r2SCAN gives Ba3V4Ag3 (space group Cmcm) a unit cell volume of 1096 Å³ and a number of atoms in the cell of 40.
r²SCAN+SOC predicts that Pt3Ag2Cu (space group P-3m1) has a unit cell volume (6 atoms) of 91.22 Å³.
r2SCAN predicts that Na2Zn(SeO3)2 (space group R-3) has a unit cell volume (hexagonal axes, Z = 3) of 423.4 Å³.
r2SCAN predicts that PtSbTe (space group Pmn21) has a unit cell volume of 150.5 Å³ and a number of formula units Z of 2.
r2SCAN gives Cu2Cd2Zn2GeS7 (space group Imm2) a unit cell volume of 574.8 Å³ and a number of formula units Z of 2.
r2SCAN gives Cs4CuBr3 (space group Cmmm) a unit cell volume of 788.2 Å³, a number of formula units Z of 2 and a volume per atom of 49.26 Å³.
r2SCAN gives Cu3AgO4 (space group Pmmm) a unit cell volume (Z = 1) of 92.86 Å³.
PBEsol gives TiCoSi4 (space group R-3m) a unit cell volume (hexagonal axes, 18 atoms) of 257.1 Å³.
r²SCAN+U gives cobalt(II) tellurite (space group Pnma) a unit cell volume of 243.2 Å³, a number of atoms in the cell of 20 and a volume per atom of 12.16 Å³.
r2SCAN gives Ca6Ga7Nb3O24 (space group R-3c) a unit cell volume (hexagonal axes, 240 atoms) of 2916 Å³ and a volume per atom of 12.15 Å³.
r²SCAN+rVV10 predicts that Zn2CrS4 (space group C2/m) has a unit cell volume of 571.5 Å³ and a number of atoms in the cell of 28.
r2SCAN predicts that Pb2As2O7 (space group Imma) has a unit cell volume of 538.1 Å³ and a number of atoms in the cell of 44.
HSE06 predicts that Zr3VIn2C2 (space group P3m1) has a unit cell volume (8 atoms) of 135.5 Å³ and a volume per atom of 16.94 Å³.
r2SCAN predicts that Mg4TiN4 (space group P-1) has a unit cell volume (Z = 2) of 213.7 Å³.
HISS gives diplatinum silicide (space group Immm) a unit cell volume (Z = 2) of 84.86 Å³ and a volume per atom of 14.14 Å³.
r2SCAN gives InAl2Sb3 (space group Imm2) a unit cell volume of 375.3 Å³, a number of atoms in the cell of 12 and a volume per atom of 31.27 Å³.
HSE06 gives Zr2PtIr3Si4 (space group P-4m2) a unit cell volume of 156.2 Å³ and a number of formula units Z of 1.
HSE06 gives MgHfAg4 (space group Cmmm) a unit cell volume (Z = 2) of 218.7 Å³ and a volume per atom of 18.22 Å³.
r2SCAN predicts that LiAl5S8 (space group I-4m2) has a unit cell volume of 624.4 Å³, a number of formula units Z of 2 and a volume per atom of 22.30 Å³.
WC predicts that Al2PSb (space group P4/mmm) has a unit cell volume of 80.65 Å³ and a number of formula units Z of 1.
HISS gives AuZn2AlTe4 (space group I-42m) a unit cell volume of 464.9 Å³ and a number of atoms in the cell of 16.
r²SCAN+rVV10 predicts that Rb3TaTe5 (space group P6_3/m) has a unit cell volume (Z = 2) of 647.8 Å³ and a volume per atom of 35.99 Å³.
PET-OMAD-S (machine-learned potential) predicts that Ga2AlSb3 (space group I-4m2) has a unit cell volume (Z = 2) of 344.7 Å³.
r2SCAN predicts that BiIn3Te6 (space group P2_1/m) has a unit cell volume (Z = 2) of 760.8 Å³ and a volume per atom of 38.04 Å³.
r2SCAN gives Zr6C5N (space group C2/m) a unit cell volume of 309.8 Å³ and a number of atoms in the cell of 24.
r2SCAN gives V2AuGa (space group P4/nmm) a unit cell volume (8 atoms) of 122.5 Å³ and a volume per atom of 15.31 Å³.
PBEsol gives InGaNAs (space group P3m1) a unit cell volume of 75.19 Å³ and a number of formula units Z of 1.
r2SCAN gives LiSr2Si3 (space group Fddd) a unit cell volume of 2303 Å³ and a number of formula units Z of 16.
r²SCANh predicts that LuBi16Sc15O48 (space group R3) has a unit cell volume (hexagonal axes, 240 atoms) of 3331 Å³.
vdW-DF-cx gives TiPd2Zn (space group P4/mmm) a unit cell volume of 58.67 Å³ and a number of atoms in the cell of 4.
PBEsol gives Pd5Al (space group P4/mmm) a unit cell volume (Z = 1) of 86.02 Å³.
PBEsol gives Rb3PbLa4Ta5O21 (space group Pm) a unit cell volume of 583.8 Å³, a number of atoms in the cell of 34 and a volume per atom of 17.17 Å³.